Calculated properties

[r2SCAN+rVV10] In7LiSe16Te4 [I-4, no. 82]: unit cell volume = 1561 Å³, number of atoms in the cell = 56
[r2SCAN] CaTa2S4 [Imm2]: unit cell volume (14 atoms) = 278.6 Å³, volume per atom = 19.90 Å³
[r2SCAN] rhombohedral trinickel carbide: conventional cell volume (hexagonal axes) = 230.0 Å³, number of formula units Z = 6, volume per atom = 9.581 Å³
[GFN1-xTB (tight binding)] cubic dititanium carbide: unit-cell volume = 608.8 Å³, number of atoms in the cell = 48
[PBEsol] As3BiGa5N [R3m, no. 160]: unit cell volume (hexagonal axes, Z = 3) = 657.6 Å³, volume per atom = 21.92 Å³
[SCAN+rVV10] BaIn2Sb [P4mm]: unit cell volume = 131.5 Å³, number of atoms in the cell = 4
[HSE06] GeLiSbTe3 [P21/m, no. 11]: unit cell volume = 332.8 Å³, number of formula units Z = 2
[PBEsol+D3] Hg4SSeTe2 [P-42m]: unit cell volume (8 atoms) = 237.8 Å³